First-principles data

* orthorhombic ordered Mg$_{0.5}$Hg$_{0.5}$Se$_{0.5}$Te$_{0.5}$ (Pmm2): PET-OMat-S (machine-learned potential) unit cell volume 128.4 Å³, number of atoms in the cell 4
* hexagonal BaGa (P6$_{3}$/mmc): PBEsol unit cell volume (4 atoms) 136.9 Å³, volume per atom 34.24 Å³